First-principles data

PET-OMat-S (machine-learned potential) gives Zn2CdSe2Te in P3m1 a G_VRH of 20.04 GPa, a Young's modulus (Voigt–Reuss–Hill average) of 52.33 GPa, a C11 of 71.23 GPa, a C12 of 28.49 GPa, a C13 of 28.96 GPa and a C33 of 90.60 GPa. GGA-PBEsol predicts that ordered CdS0.25Se0.5Te0.25 in P2/m has a G_VRH of 28.86 GPa, a Young's modulus (Voigt–Reuss–Hill average) of 75.96 GPa, a ν_VRH of 0.316, a polycrystalline longitudinal sound velocity of 3.923 km/s, a speed of sound (shear waves, polycrystal) of 2.034 km/s and a Debye temperature from elastic constants of 238.9 K. r2SCAN meta-GGA gives PdBaO3 in C2/m a G_VRH of 28.01 GPa, a Young's modulus (Voigt–Reuss–Hill average) of 75.59 GPa, a ν_VRH of 0.349, a polycrystalline longitudinal sound velocity of 4.320 km/s, a speed of sound (shear waves, polycrystal) of 2.079 km/s and a Debye temperature from elastic constants of 282.5 K. PET-OMat-S (machine-learned potential) gives Mn2InYO7 in Imma a G_VRH of 96.90 GPa, a Young's modulus (Voigt–Reuss–Hill average) of 245.1 GPa, a ν_VRH of 0.265, a polycrystalline longitudinal sound velocity of 7.263 km/s, a speed of sound (shear waves, polycrystal) of 4.110 km/s and a Debye temperature from elastic constants of 608.2 K. PET-OMat-S (machine-learned potential) gives SnZr4C2Sb in P-6m2 a G_VRH of 69.46 GPa, a Young's modulus (Voigt–Reuss–Hill average) of 176.3 GPa, a C11 of 205.9 GPa, a C12 of 81.95 GPa, a C13 of 89.15 GPa and a C33 of 213.5 GPa. PBEsol+D3 gives Ca2LiSbO in P4/mmm a G_VRH of 52.57 GPa, a Young's modulus (Voigt–Reuss–Hill average) of 123.9 GPa, a C11 of 144.6 GPa, a C12 of 28.99 GPa and a C13 of 33.77 GPa. PET-OMat-S (machine-learned potential) predicts that Sn4AuNi in P4/mmm has a G_VRH of 12.63 GPa, a Young's modulus (Voigt–Reuss–Hill average) of 35.68 GPa, a C11 of 88.68 GPa, a C12 of 63.92 GPa, a C13 of 53.12 GPa and a C33 of 93.50 GPa. EAM (force field) gives AlPtZr in P6_3/mmc a G_VRH of 30.65 GPa, a Young's modulus (Voigt–Reuss–Hill average) of 85.10 GPa, a C11 of 189.2 GPa, a C12 of 115.7 GPa, a C13 of 90.76 GPa and a C33 of 175.0 GPa. r2SCAN meta-GGA predicts that ZrPtSn in F-43m has a G_VRH of 70.37 GPa, a Young's modulus (Voigt–Reuss–Hill average) of 182.0 GPa, a C11 of 228.2 GPa, a C12 of 105.9 GPa and a C44 of 77.31 GPa. SevenNet-0 (machine-learned potential) gives ordered Mg0.25Hg0.25Zn0.5Se in I-42m a G_VRH of 16.87 GPa, a Young's modulus (Voigt–Reuss–Hill average) of 45.46 GPa, a C11 of 60.79 GPa, a C12 of 42.63 GPa, a C13 of 43.46 GPa and a C33 of 66.75 GPa. MACE-MPA-0+D3(BJ) (machine-learned potential) gives Al2Te2S3 in C2/m a G_VRH of 7.04 GPa, a Young's modulus (Voigt–Reuss–Hill average) of 17.97 GPa and a ν_VRH of 0.277. GGA-PBEsol predicts that AlPS2Se2 in P1 has a G_VRH of 14.73 GPa, a Young's modulus (Voigt–Reuss–Hill average) of 36.33 GPa, a ν_VRH of 0.233, a polycrystalline longitudinal sound velocity of 3.603 km/s and a speed of sound (shear waves, polycrystal) of 2.125 km/s. MACE-MPA-0 (machine-learned potential) predicts that Au3MnTi4 in P4/mmm has a G_VRH of 31.12 GPa, a Young's modulus (Voigt–Reuss–Hill average) of 86.29 GPa, a C11 of 174.0 GPa, a C12 of 81.06 GPa, a C13 of 122.1 GPa and a C33 of 142.7 GPa. GGA-PBEsol predicts that InCuSSe in Cc has a G_VRH of 24.61 GPa, a Young's modulus (Voigt–Reuss–Hill average) of 66.00 GPa, a maximum zone-centre vibrational frequency of the computational cell of 306.8 cm⁻¹, a ν_VRH of 0.341, a polycrystalline longitudinal sound velocity of 4.355 km/s and a speed of sound (shear waves, polycrystal) of 2.139 km/s.